Computed values

Formula & Space group & System & Method & Frequency below which heat is carried in 100 nm grains (50%) [cm-1] & Frequency below which heat is carried in 100 nm grains (90%) [cm-1] \\
\hline
TlPrMo2O8 & P4/nnc, #126 & at 300 K & r²SCAN & 93 & 319 \\
V2O3(SeO4)2 & C2/c, #15 & at 600 K & r²SCAN & 54 & 298 \\
CuSiAsS & R3m, #160 & at 300 K & r²SCAN & 80 & 147 \\
KGeH & P21/m & at 300 K & r2SCAN+rVV10 & 55 & 112 \\
alpha-calcium silicon nitride & - & at 300 K & r²SCAN & 90 & 495 \\
praseodymium oxytelluride (Pr2O2Te) & I4/mmm, #139 & at 300 K & r²SCAN & 84 & 386 \\
Ag3Sn2Ge3P6 & I-43m, #217 & at 300 K & r²SCAN & 38 & 310 \\
Ba2OS & Pmn21 & at 300 K & r2SCAN+rVV10 & 54 & 117 \\